First-principles data

C9H13NO3S2 (space group Pmn2_1, orthorhombic)
functional: r²SCAN+rVV10
Vzz(N): 0.96 ×10²¹ V/m²
asymmetry parameter of the electric field gradient at N: 0.29
abs(CQ) for N: 0.474 MHz
position of the highest-frequency peak in the nitrogen NQR spectrum: 0.391 MHz

Ni2SiAs (space group Pbca)
functional: r2SCAN
remark: metallic, and in good metals electrons carry most of the heat
B/G: 2.36
P-wave velocity VP: 5.94 km/s
transverse elastic wave velocity vt: 3.09 km/s
mean acoustic wave velocity: 3.46 km/s
ΘD: 436 K
κ_min: 1.2 W m⁻¹ K⁻¹

Ga4PdNiMg2 (space group Amm2, orthorhombic)
functional: r2SCAN
Ga 4p electron count per atom (filled states): 2.5
occupied Ga 4p band center relative to the Fermi level: -3.50 eV

GaCdSbSe (space group R3m, rhombohedral), N(Se) center
functional: r²SCAN+rVV10 with HSE06 band edges
(0/-) acceptor level above the valence band: 0.03 eV
(0/-) acceptor level below the conduction band: 0.94 eV